Calculated properties

Crystal & Symmetry & Functional & Remark & Result \\
\hline
rhombohedral Hf$_6$ZrC$_7$ & R$\bar{3}$m & SevenNet-0 (machine-learned potential) & - & conventional cell volume (hexagonal axes, Z = 3) 531.6 Å³; volume per atom 12.66 Å³ \\
cubic BaPbGe$_2$O$_6$ & Fm$\bar{3}$m & DFT-LDA & - & cell volume V 455.0 Å³; number of atoms in the cell 40 \\
orthorhombic Ti$_2$Al & Cmcm & MS-PBEl & - & cell volume 200.8 Å³; number of atoms in the cell 12 \\
CuAu-ordered InGaSb2 & P-4m2 & PBEsol+D3 & - & volume of the unit cell 125.9 Å³; number of formula units Z 1; volume per atom 31.48 Å³ \\
orthorhombic La$_2$Ni$_2$Cd & Cmmm & DFT (r2SCAN) & - & cell volume V (10 atoms) 230.0 Å³ \\
triclinic MgHfV$_2$O$_6$ & P1 & r²SCAN+U & - & cell volume 107.6 Å³; number of atoms in the cell 10; volume per atom 10.76 Å³ \\
orthorhombic ScNbGa$_2$Sb$_2$ & Amm2 & MACE-MPA-0 (machine-learned potential) & - & conventional cell volume 240.3 Å³; number of formula units Z 2 \\
δ-Ni2Al3 & P-3m1 & SCAN & - & conventional cell volume 66.82 Å³; number of atoms in the cell 5 \\
triclinic RbBiHg$_2$Br$_8$ & P$\bar{1}$ & r²SCAN+rVV10 & - & cell volume V (Z = 1) 415.3 Å³ \\
tetragonal Ti$_2$Ag$_3$ & I4/mmm & DFT (r2SCAN) & - & cell volume 172.0 Å³; number of atoms in the cell 10 \\
MoCo5 & P-62m & mBEEF & doubtful & cell volume (6 atoms) 66.91 Å³ \\
tetragonal ZrScAg$_8$ & P4/m & hybrid DFT (HSE06) & - & unit cell volume (10 atoms) 180.8 Å³; volume per atom 18.08 Å³ \\
tetragonal CuMg$_2$ScTe$_4$ & I$\bar{4}$ & r²SCAN+rVV10 & - & cell volume V 507.2 Å³; number of atoms in the cell 16; volume per atom 31.70 Å³ \\
cubic Ti$_7$GaN$_2$ & Fm$\bar{3}$m & DFT (PBEsol) & - & cell volume 550.0 Å³; number of formula units Z 4 \\
Co3Ni & P-6m2 & DFT (r2SCAN) & - & unit cell volume (4 atoms) 42.45 Å³ \\
Cr2AlC & R3m & rMS-RPBEl & - & cell volume V (hexagonal axes, 12 atoms) 132.5 Å³ \\